First-principles data

NiAs-type ScTe / DFT-r2SCAN / cell volume: 103.0 Å³ / number of atoms in the cell: 4